First-principles data

r2SCAN+rVV10 run on As3 Ge2 Si1 (space group C2/m), T = 300 K finished: lattice thermal conductivity = 17 W/m-K, lattice thermal conductivity κl in the absence of isotopic disorder = 18 W/m-K, phonon thermal conductivity κph in grains of size 100 nm = 7.5 W/m-K, lattice thermal diffusivity (D_lat) = 11 mm²/s, constant-volume volumetric heat capacity ρc_v = 1.61 MJ/(m³ K), mode-heat-capacity-weighted average anharmonic linewidth as a percentage of frequency = 0.39
DFT-r2SCAN run on LiSr2CoN2 (space group P42/mnm), at 300 K finished: κL,a = 10 W/m-K, LTC along the b-axis = 10 W/m-K, LTC along the c-axis = 6.6 W/m-K
DFT-r2SCAN run on Eu1 Li2 O4 Si1 (space group P3121), T = 300 K finished: κL,a = 3.5 W/m-K, LTC along the b-axis = 3.5 W/m-K, LTC along the c-axis = 3.3 W/m-K
DFT-r2SCAN run on Ce1 O6 Ti2 (space group C2/c), T = 300 K finished: lattice thermal conductivity = 3.0 W/m-K, lattice thermal conductivity κl in the absence of isotopic disorder = 3.0 W/m-K, phonon thermal conductivity κph in grains of size 100 nm = 2.5 W/m-K, lattice thermal diffusivity (D_lat) = 1.1 mm²/s, constant-volume volumetric heat capacity ρc_v = 2.71 MJ/(m³ K), mode-heat-capacity-weighted average anharmonic linewidth as a percentage of frequency = 3.6
r2SCAN+U run on infinite-layer SrFeO2 (space group P4/mmm), T = 300 K finished: lattice thermal conductivity = 7.5 W/m-K, lattice thermal conductivity κl in the absence of isotopic disorder = 7.5 W/m-K, phonon thermal conductivity κph in grains of size 100 nm = 5.7 W/m-K, lattice thermal diffusivity (D_lat) = 2.9 mm²/s, constant-volume volumetric heat capacity ρc_v = 2.56 MJ/(m³ K), mode-heat-capacity-weighted average anharmonic linewidth as a percentage of frequency = 2.9
r2SCAN+U run on CaMnGe2O6 (space group C2/c), at 300 K finished: lattice thermal conductivity = 4.6 W/m-K, lattice thermal conductivity κl in the absence of isotopic disorder = 4.7 W/m-K, phonon thermal conductivity κph in grains of size 100 nm = 3.5 W/m-K, lattice thermal diffusivity (D_lat) = 1.8 mm²/s, constant-volume volumetric heat capacity ρc_v = 2.52 MJ/(m³ K), mode-heat-capacity-weighted average anharmonic linewidth as a percentage of frequency = 2.0
DFT-r2SCAN run on F12 O1 Tl2 Zr3 (space group R-3m), T = 300 K finished: κL,a = 1.0 W/m-K, LTC along the b-axis = 1.0 W/m-K, LTC along the c-axis = 0.51 W/m-K
DFT-r2SCAN run on SrSi2O5 (space group Cmce), at 600 K finished: lattice thermal conductivity = 3.4 W/m-K, lattice thermal conductivity κl in the absence of isotopic disorder = 3.5 W/m-K, phonon thermal conductivity κph in grains of size 100 nm = 3.0 W/m-K, lattice thermal diffusivity (D_lat) = 0.97 mm²/s, constant-volume volumetric heat capacity ρc_v = 3.54 MJ/(m³ K), mode-heat-capacity-weighted average anharmonic linewidth as a percentage of frequency = 3.3
DFT-r2SCAN run on Ba3Zn5In2O11 (space group F-43m), at 300 K finished: lattice thermal conductivity = 2.9 W/m-K, lattice thermal conductivity κl in the absence of isotopic disorder = 3.0 W/m-K, phonon thermal conductivity κph in grains of size 100 nm = 1.9 W/m-K, lattice thermal diffusivity (D_lat) = 1.2 mm²/s, constant-volume volumetric heat capacity ρc_v = 2.44 MJ/(m³ K), mode-heat-capacity-weighted average anharmonic linewidth as a percentage of frequency = 2.7
DFT-r2SCAN run on Mg3Ta2O8 (space group Cmce), at 600 K finished: κL,a = 4.6 W/m-K, LTC along the b-axis = 3.5 W/m-K, LTC along the c-axis = 4.5 W/m-K
DFT-r2SCAN run on Ce3 Ge1 Na1 S7 (space group P63), T = 600 K finished: lattice thermal conductivity = 1.1 W/m-K, lattice thermal conductivity κl in the absence of isotopic disorder = 1.1 W/m-K, phonon thermal conductivity κph in grains of size 100 nm = 0.90 W/m-K, lattice thermal diffusivity (D_lat) = 0.60 mm²/s, constant-volume volumetric heat capacity ρc_v = 1.78 MJ/(m³ K), mode-heat-capacity-weighted average anharmonic linewidth as a percentage of frequency = 4.2
r2SCAN+U run on Ni3Mo2O8(TeO3) (space group C2/m), at 300 K finished: lattice thermal conductivity = 4.7 W/m-K, lattice thermal conductivity κl in the absence of isotopic disorder = 4.8 W/m-K, phonon thermal conductivity κph in grains of size 100 nm = 3.2 W/m-K, lattice thermal diffusivity (D_lat) = 1.8 mm²/s, constant-volume volumetric heat capacity ρc_v = 2.57 MJ/(m³ K), mode-heat-capacity-weighted average anharmonic linewidth as a percentage of frequency = 1.7
r2SCAN+U run on Fe1 Ni1 O6 Te1 (space group P42nm), T = 600 K finished: lattice thermal conductivity = 6.0 W/m-K, lattice thermal conductivity κl in the absence of isotopic disorder = 6.1 W/m-K, phonon thermal conductivity κph in grains of size 100 nm = 4.8 W/m-K, lattice thermal diffusivity (D_lat) = 1.7 mm²/s, constant-volume volumetric heat capacity ρc_v = 3.62 MJ/(m³ K), mode-heat-capacity-weighted average anharmonic linewidth as a percentage of frequency = 2.9
DFT-r2SCAN run on Co2 Te4 Zn1 (space group Fd-3m), T = 300 K finished: lattice thermal conductivity = 9.8 W/m-K, lattice thermal conductivity κl in the absence of isotopic disorder = 10 W/m-K, phonon thermal conductivity κph in grains of size 100 nm = 4.5 W/m-K, lattice thermal diffusivity (D_lat) = 5.8 mm²/s, constant-volume volumetric heat capacity ρc_v = 1.70 MJ/(m³ K), mode-heat-capacity-weighted average anharmonic linewidth as a percentage of frequency = 0.65
r2SCAN+U run on Co1 Cr1 Cu1 O4 (space group P4122), T = 600 K finished: lattice thermal conductivity = 3.6 W/m-K, lattice thermal conductivity κl in the absence of isotopic disorder = 3.6 W/m-K, phonon thermal conductivity κph in grains of size 100 nm = 2.7 W/m-K, lattice thermal diffusivity (D_lat) = 0.91 mm²/s, constant-volume volumetric heat capacity ρc_v = 3.92 MJ/(m³ K), mode-heat-capacity-weighted average anharmonic linewidth as a percentage of frequency = 4.7
r2SCAN+rVV10 run on Bi1 Li1 Sr1 (space group Pnma), T = 300 K finished: κL,a = 2.7 W/m-K, LTC along the b-axis = 3.3 W/m-K, LTC along the c-axis = 2.0 W/m-K
DFT-r2SCAN run on P2 Sn1 Zn1 (space group P-4m2), T = 600 K finished: κL,a = 22 W/m-K, LTC along the b-axis = 22 W/m-K, LTC along the c-axis = 19 W/m-K
DFT-r2SCAN run on Cd2 O1 S1 (space group I-42d), T = 300 K finished: lattice thermal conductivity = 5.2 W/m-K, lattice thermal conductivity κl in the absence of isotopic disorder = 5.3 W/m-K, phonon thermal conductivity κph in grains of size 100 nm = 3.4 W/m-K, lattice thermal diffusivity (D_lat) = 2.9 mm²/s, constant-volume volumetric heat capacity ρc_v = 1.82 MJ/(m³ K), mode-heat-capacity-weighted average anharmonic linewidth as a percentage of frequency = 1.3
DFT-r2SCAN run on EuCO3 (space group Pnma), at 300 K finished: κL,a = 2.5 W/m-K, LTC along the b-axis = 2.9 W/m-K, LTC along the c-axis = 2.7 W/m-K
DFT-r2SCAN run on F1 S1 Tb1 (space group P4/nmm), T = 600 K finished: lattice thermal conductivity = 2.6 W/m-K, lattice thermal conductivity κl in the absence of isotopic disorder = 2.6 W/m-K, phonon thermal conductivity κph in grains of size 100 nm = 2.1 W/m-K, lattice thermal diffusivity (D_lat) = 1.1 mm²/s, constant-volume volumetric heat capacity ρc_v = 2.47 MJ/(m³ K), mode-heat-capacity-weighted average anharmonic linewidth as a percentage of frequency = 5.2
r2SCAN+U run on MgMn(CO3)2 (space group R-3), at 300 K finished: κL,a = 9.0 W/m-K, LTC along the b-axis = 9.0 W/m-K, LTC along the c-axis = 7.5 W/m-K
DFT-r2SCAN run on B6 Ge2 O16 Sr3 (space group P-1), T = 600 K finished: lattice thermal conductivity = 2.0 W/m-K, lattice thermal conductivity κl in the absence of isotopic disorder = 2.0 W/m-K, phonon thermal conductivity κph in grains of size 100 nm = 1.8 W/m-K, lattice thermal diffusivity (D_lat) = 0.64 mm²/s, constant-volume volumetric heat capacity ρc_v = 3.18 MJ/(m³ K), mode-heat-capacity-weighted average anharmonic linewidth as a percentage of frequency = 3.5
DFT-r2SCAN run on Ba2Ag(BO3)2 (space group C2/m), at 300 K finished: κL,a = 1.8 W/m-K, LTC along the b-axis = 3.9 W/m-K, LTC along the c-axis = 3.0 W/m-K
r2SCAN+U run on InCrSbO6 (space group P42nm), at 600 K finished: κL,a = 6.2 W/m-K, LTC along the b-axis = 6.2 W/m-K, LTC along the c-axis = 6.2 W/m-K